Simulation summary

Q: What does r2SCAN give for Pr<sub>2</sub>AuP<sub>3</sub> (#62)?
A: The single-crystal elastic constant C44 is 45.0 GPa, the single-crystal elastic constant C55 is 50.8 GPa and the single-crystal elastic constant C66 is 41.3 GPa.

Task: estimate the r2SCAN+rVV10 result for ordered Hg<sub>0.5</sub>Zn<sub>0.5</sub>Te (#31).
Answer: single-crystal elastic constant C11 70.6 GPa, single-crystal elastic constant C12 38.9 GPa, single-crystal elastic constant C13 27.8 GPa, single-crystal elastic constant C22 73.7 GPa, single-crystal elastic constant C23 27.8 GPa and single-crystal elastic constant C33 85.8 GPa

Q: What does r2SCAN+U give for CaTiW(PO<sub>4</sub>)<sub>3</sub> (#9)?
A: The single-crystal elastic constant C46 is -10.2 GPa.

Task: estimate the r2SCAN+rVV10 result for C22H22CoN4O6 (P-1).
Answer: single-crystal elastic constant C44 8.7 GPa, single-crystal elastic constant C55 12.0 GPa, single-crystal elastic constant C66 4.0 GPa, single-crystal elastic constant C14 -1.3 GPa, single-crystal elastic constant C15 5.6 GPa and single-crystal elastic constant C16 -2.9 GPa

Task: estimate the r2SCAN+rVV10 result for Ca<sub>2</sub>InAlSe<sub>5</sub> (#36).
Answer: single-crystal elastic constant C44 22.2 GPa, single-crystal elastic constant C55 31.3 GPa and single-crystal elastic constant C66 23.0 GPa

Task: estimate the r2SCAN result for Sc5CuGa4 (P4/mmm).
Answer: single-crystal elastic constant C11 124 GPa, single-crystal elastic constant C12 53.6 GPa, single-crystal elastic constant C13 79.9 GPa, single-crystal elastic constant C33 100 GPa, single-crystal elastic constant C44 69.0 GPa and single-crystal elastic constant C66 70.6 GPa

Task: estimate the r2SCAN result for V<sub>3</sub>Mn<sub>2</sub>Al<sub>3</sub> (#71).
Answer: single-crystal elastic constant C44 135 GPa, single-crystal elastic constant C55 119 GPa and single-crystal elastic constant C66 59.0 GPa

Task: estimate the r2SCAN result for LaAsS (#139).
Answer: single-crystal elastic constant C11 158 GPa, single-crystal elastic constant C12 58.2 GPa, single-crystal elastic constant C13 41.0 GPa, single-crystal elastic constant C33 139 GPa, single-crystal elastic constant C44 40.3 GPa and single-crystal elastic constant C66 71.1 GPa

Task: estimate the r2SCAN result for cesium octafluororhenate(VII) (#129).
Answer: single-crystal elastic constant C11 30.0 GPa, single-crystal elastic constant C12 13.7 GPa, single-crystal elastic constant C13 11.3 GPa, single-crystal elastic constant C33 18.1 GPa, single-crystal elastic constant C44 7.9 GPa and single-crystal elastic constant C66 2.4 GPa

Q: What does r2SCAN give for silver monofluorophosphate (#15)?
A: The single-crystal elastic constant C46 is -4.4 GPa.

Task: estimate the r2SCAN+U result for PdVF6 (P-1).
Answer: single-crystal elastic constant C45 -0.2 GPa, single-crystal elastic constant C46 10.7 GPa and single-crystal elastic constant C56 21.8 GPa

Task: estimate the r2SCAN result for Y<sub>2</sub>PdSe (#63).
Answer: single-crystal elastic constant C11 128 GPa, single-crystal elastic constant C12 49.0 GPa, single-crystal elastic constant C13 73.6 GPa, single-crystal elastic constant C22 128 GPa, single-crystal elastic constant C23 73.2 GPa and single-crystal elastic constant C33 113 GPa

Task: estimate the r2SCAN+rVV10 result for C<sub>14</sub>H<sub>14</sub>CdN<sub>2</sub>O<sub>5</sub> (#2).
Answer: single-crystal elastic constant C11 26.0 GPa, single-crystal elastic constant C12 11.2 GPa, single-crystal elastic constant C13 10.7 GPa, single-crystal elastic constant C22 68.2 GPa, single-crystal elastic constant C23 26.5 GPa and single-crystal elastic constant C33 32.0 GPa